DFT results

* MnZn2TeO6 (C2/c, monoclinic): r2SCAN+U volume of the conventional unit cell (40 atoms) 474.0 Å³
* aluminium fluoride (I-42d, tetragonal): r2SCAN volume of the conventional unit cell (32 atoms) 311.7 Å³
* PtNaGe2As (I4mm, tetragonal): r2SCAN volume of the conventional unit cell 200.1 Å³, number of formula units Z 2
* Ag4Sb3AsSe4 (Pm, monoclinic): PBEsol volume of the conventional unit cell 330.6 Å³, number of formula units Z 1
* pyrite-type MgTe2 (Pa-3): rSCAN volume of the conventional unit cell (Z = 4) 355.4 Å³
* Pt4La3Ge4 (Immm, orthorhombic): r2SCAN volume of the conventional unit cell 470.6 Å³, number of formula units Z 2
* Heusler AlFe2Cr: PBEsol volume of the conventional unit cell (16 atoms) 175.3 Å³
* GaPdCaSr (Amm2, orthorhombic): PBEsol volume of the conventional unit cell (Z = 2) 213.2 Å³
* alpha-Ta2C (P-3m1): r2SCAN0 volume of the conventional unit cell 40.95 Å³, number of atoms in the cell 3
* anatase titanium dioxide (I4_1/amd, tetragonal): r2SCAN volume of the conventional unit cell 136.8 Å³, number of formula units Z 4, volume per atom 11.40 Å³
* Ga5As3Te3 (P1, triclinic): PBE volume of the conventional unit cell 301.9 Å³, number of atoms in the cell 11
* TiCuLa2S6 (Fm-3m, cubic): PBE volume of the conventional unit cell 824.7 Å³, number of atoms in the cell 40